Simulation summary

Calculations on RuSeS (P213) with r2SCAN meta-GGA yield a gap slope with pressure of -4.8 meV/GPa, a calculated gap slope with log volume of 0.78 eV, a calculated least direct gap slope with log volume of -0.20 eV and a hydrostatic bulk modulus of 164 GPa.
With r2SCAN+rVV10, we obtain for C18H12N2O4Zn (P-1) a gap slope with pressure of 124 meV/GPa, a calculated gap slope with log volume of -1.27 eV, a calculated least direct gap slope with log volume of -1.27 eV and a hydrostatic bulk modulus of 10.2 GPa.
With r2SCAN meta-GGA, we obtain for SnNa$_{2}$F$_{6}$ (P4$_{2}$/mnm, tetragonal) a gap slope with pressure of 52.9 meV/GPa, a calculated gap slope with log volume of -2.18 eV, a calculated least direct gap slope with log volume of -2.18 eV and a hydrostatic bulk modulus of 41.3 GPa.
With r2SCAN+rVV10, we obtain for RuLi$_{2}$Br$_{6}$ (P$\bar{3}$1m, trigonal) a gap slope with pressure of -82.8 meV/GPa, a calculated gap slope with log volume of 1.31 eV, a calculated least direct gap slope with log volume of 1.32 eV, a log moment slope with log volume of 0.31 and a hydrostatic bulk modulus of 15.8 GPa.
Calculations on PtAcI (P$\bar{3}$m1, trigonal) with r2SCAN+rVV10 yield a gap slope with pressure of 25.5 meV/GPa, a calculated gap slope with log volume of -0.68 eV, a calculated least direct gap slope with log volume of 0.03 eV and a hydrostatic bulk modulus of 26.6 GPa.
With r2SCAN meta-GGA, we obtain for Sn$_{2}$Ca$_{3}$O$_{7}$ (Cmc2$_{1}$, orthorhombic) a gap slope with pressure of 59.5 meV/GPa, a calculated gap slope with log volume of -8.74 eV, a calculated least direct gap slope with log volume of -8.56 eV and a hydrostatic bulk modulus of 147 GPa.
Calculations on TaCoS$_{4}$ (Pmn2$_{1}$, orthorhombic) with r2SCAN+rVV10 yield a gap slope with pressure of -81.0 meV/GPa, a calculated gap slope with log volume of 2.63 eV, a calculated least direct gap slope with log volume of 1.71 eV and a hydrostatic bulk modulus of 32.5 GPa.
With r2SCAN meta-GGA, we obtain for InAsO3 (R3m) a gap slope with pressure of 121 meV/GPa, a calculated gap slope with log volume of -9.80 eV, a calculated least direct gap slope with log volume of -11.5 eV and a hydrostatic bulk modulus of 81.2 GPa.
With r2SCAN meta-GGA, we obtain for KTbMo2O8 (Pbcn) (remark: 4f levels left out) a gap slope with pressure of -3.1 meV/GPa, a calculated gap slope with log volume of 0.09 eV, a calculated least direct gap slope with log volume of 0.09 eV and a hydrostatic bulk modulus of 30.4 GPa.
Calculations on Ag$_{3}$SiP$_{7}$ (P2$_{1}$/m, monoclinic) with r2SCAN meta-GGA yield a gap slope with pressure of -6.4 meV/GPa, a calculated gap slope with log volume of 0.51 eV, a calculated least direct gap slope with log volume of 0.41 eV and a hydrostatic bulk modulus of 79.8 GPa.
With r2SCAN meta-GGA, we obtain for orthorhombic perovskite GaGdO$_{3}$ a gap slope with pressure of 56.9 meV/GPa, a calculated gap slope with log volume of -11.2 eV, a calculated least direct gap slope with log volume of -11.9 eV, a log moment slope with log volume of 0.02 and a hydrostatic bulk modulus of 196 GPa.
Calculations on Sr$_{2}$SiO$_{4}$ (P2$_{1}$/m, monoclinic) with r2SCAN meta-GGA yield a gap slope with pressure of 100 meV/GPa, a calculated gap slope with log volume of -5.40 eV, a calculated least direct gap slope with log volume of -6.14 eV and a hydrostatic bulk modulus of 53.9 GPa.
Calculations on Cu3AuF8 (P-1) with r2SCAN meta-GGA yield a gap slope with pressure of -53.4 meV/GPa, a calculated gap slope with log volume of 0.91 eV, a calculated least direct gap slope with log volume of 0.94 eV, a log moment slope with log volume of -0.15 and a hydrostatic bulk modulus of 17.0 GPa.
With r2SCAN meta-GGA, we obtain for ZnBaO$_{2}$ (Pna2$_{1}$, orthorhombic) a gap slope with pressure of 27.0 meV/GPa, a calculated gap slope with log volume of -2.21 eV, a calculated least direct gap slope with log volume of -1.75 eV and a hydrostatic bulk modulus of 81.8 GPa.
Calculations on TaAg$_{3}$S$_{4}$ (P$\bar{4}$3m, cubic) with r2SCAN+rVV10 yield a gap slope with pressure of 41.2 meV/GPa, a calculated gap slope with log volume of -1.07 eV, a calculated least direct gap slope with log volume of 0.73 eV and a hydrostatic bulk modulus of 26.0 GPa.
Calculations on CrY$_{2}$S$_{4}$ (Pca2$_{1}$, orthorhombic) with r2SCAN meta-GGA yield a gap slope with pressure of -76.2 meV/GPa, a calculated gap slope with log volume of 5.73 eV, a calculated least direct gap slope with log volume of 5.73 eV, a log moment slope with log volume of 0.21 and a hydrostatic bulk modulus of 75.1 GPa.
With r2SCAN+rVV10, we obtain for K2SnTe3 (Cmce) a gap slope with pressure of -52.4 meV/GPa, a calculated gap slope with log volume of 0.97 eV, a calculated least direct gap slope with log volume of 0.61 eV and a hydrostatic bulk modulus of 18.6 GPa.
In experiments on TeO2 (paratellurite, P41212), the bulk modulus is 43.7 GPa (298 K, adiabatic). Calculations on TeO2 (P-1) with r2SCAN+rVV10 yield a gap slope with pressure of -32.3 meV/GPa, a calculated gap slope with log volume of 1.09 eV, a calculated least direct gap slope with log volume of 1.63 eV and a hydrostatic bulk modulus of 33.6 GPa.
Calculations on Ti$_{2}$Ba$_{3}$O$_{7}$ (Fmm2, orthorhombic) with r2SCAN meta-GGA yield a gap slope with pressure of -59.1 meV/GPa, a calculated gap slope with log volume of 5.88 eV, a calculated least direct gap slope with log volume of 8.30 eV and a hydrostatic bulk modulus of 99.5 GPa.
With r2SCAN+rVV10, we obtain for ZnGeF$_{4}$ (P$\bar{1}$, triclinic) a gap slope with pressure of -79.1 meV/GPa, a calculated gap slope with log volume of 2.21 eV, a calculated least direct gap slope with log volume of 2.21 eV and a hydrostatic bulk modulus of 28.0 GPa.
With r2SCAN meta-GGA, we obtain for WMgCa$_{2}$O$_{6}$ (P2$_{1}$/c, monoclinic) a gap slope with pressure of 11.5 meV/GPa, a calculated gap slope with log volume of -1.73 eV, a calculated least direct gap slope with log volume of -0.84 eV and a hydrostatic bulk modulus of 150 GPa.
Calculations on Ti$_{2}$Tm$_{2}$O$_{7}$ (Fd$\bar{3}$m, cubic) with r2SCAN meta-GGA (remark: 4f levels left out) yield a gap slope with pressure of 4.8 meV/GPa, a calculated gap slope with log volume of -1.02 eV, a calculated least direct gap slope with log volume of -0.48 eV and a hydrostatic bulk modulus of 212 GPa.
With r2SCAN+U, we obtain for Bi3MnO7 (Pm) a gap slope with pressure of 0.3 meV/GPa, a calculated gap slope with log volume of -0.03 eV, a calculated least direct gap slope with log volume of 0.41 eV, a log moment slope with log volume of 0.34 and a hydrostatic bulk modulus of 90.5 GPa.
With r2SCAN meta-GGA, we obtain for CaTiWO6 (P-31c) a gap slope with pressure of 8.8 meV/GPa, a calculated gap slope with log volume of -0.90 eV, a calculated least direct gap slope with log volume of -1.09 eV and a hydrostatic bulk modulus of 103 GPa.